Calculated properties

CHGNet 0.3.0 (machine-learned potential) gives cupric oxide in P42/mmc a unit-cell volume of 44.46 Å³ and a number of formula units Z of 2.
HSE06+D3(BJ) gives TaMoWReSe8 in Pmm2 a unit-cell volume (12 atoms) of 225.7 Å³.
r2SCAN meta-GGA predicts that Cs8Zn3BeTi4O16 in P1 has a unit-cell volume of 585.9 Å³ and a number of atoms in the cell of 32.
r2SCAN meta-GGA predicts that MoBAs in Cmmm has a unit-cell volume (12 atoms) of 171.4 Å³.
DFT-LDA gives NaLaSn2O6 in Fm-3m a unit-cell volume (Z = 4) of 510.7 Å³.
r2SCAN meta-GGA predicts that LaBiSb in Cmcm has a unit-cell volume of 375.7 Å³, a number of formula units Z of 4 and a volume per atom of 31.31 Å³.
r2SCAN meta-GGA predicts that SrW2O7 in P4/mmm has a unit-cell volume (10 atoms) of 144.0 Å³.
r2SCAN+SOC gives TiIr3 in P63/mmc a unit-cell volume (8 atoms) of 114.6 Å³.